{"formula": "triclinic MnSb4O12", "sg": "No. 1", "xc": "Boltzmann equation in the hybrid HSE06", "relative weight of the Wigner coherence term in κ_lat at 300 K (BTE with the HSE06 hybrid functional) [%]": 1.51, "HSE06 mean relative line width of the phonon modes at 300 K from the Peierls-Boltzmann equation [%]": 1.18}
{"formula": "tetragonal Cu6CaAs4", "sg": "No. 139", "xc": "r2SCAN meta-GGA", "3d-projected electron count per Cu site in the occupied bands": 9.7, "Cu 3d-band center vs. E_F (occupied states) [eV]": -3.17, "4s-projected electron count per As site in the occupied bands": 1.7, "As 4s-band center vs. E_F (occupied states) [eV]": -11.89, "4p-projected electron count per As site in the occupied bands": 4.2, "As 4p-band center vs. E_F (occupied states) [eV]": -4.13}
{"formula": "CsRbP3", "sg": "Fmmm", "xc": "r2SCAN+rVV10", "shortest P–P distance [Å]": 2.15, "Rb–P nearest-neighbor distance [Å]": 3.46, "Cs–P nearest-neighbor distance [Å]": 3.71}
{"formula": "pyroxene-type GaBiO3", "case": "(010) in-plane biaxial strain of -0.75%", "xc": "r2SCAN meta-GGA", "lowest optical phonon frequency at Γ (imaginary shown as negative) [1/cm]": 22.26, "average ε_∞": 4.796, "directionally averaged long-wavelength refractive index": 2.190}